1. MnSc4S7 [Cm]: r2SCAN meta-GGA unit cell volume (24 atoms) 458.4 Å³
2. HgMg2S2Te [P3m1]: HSE06 hybrid DFT volume of the conventional unit cell (Z = 2) 322.1 Å³